Simulation summary

Calculations on NiCu (I41/amd) with r2SCAN + spin-orbit coupling yield a Ni orbital moment for magnetization along the c axis of 0.046 Bohr magnetons and a local orbital moment on Ni for spin quantisation along the a axis of 0.046 Bohr magnetons.
With r2SCAN + spin-orbit coupling, we obtain for Co3Ni (P-6m2, no. 187) a Ni orbital moment for magnetization along the c axis of 0.043 Bohr magnetons and a local orbital moment on Ni for spin quantisation along the a axis of 0.042 Bohr magnetons.
With r2SCAN + spin-orbit coupling, we obtain for CsCuInCl6 (C2, no. 5) a mL(Cu) with the spin axis along [0.91 0 1] of 0.025 Bohr magnetons and an orbital magnetic moment of copper with spins along the b axis of 0.026 Bohr magnetons.
With r2SCAN + spin-orbit coupling, we obtain for Cr2Pd3Pt3 (Pmmm) a Cr orbital moment for magnetization along the c axis of 0.040 Bohr magnetons and a local orbital moment on Cr for spin quantisation along the a axis of 0.054 Bohr magnetons.
With r2SCAN + spin-orbit coupling, we obtain for Ta5Fe4Ru (P4/mmm, no. 123) a Ru orbital moment for magnetization along the c axis of -0.008 Bohr magnetons and a local orbital moment on Ru for spin quantisation along the a axis of 0.007 Bohr magnetons.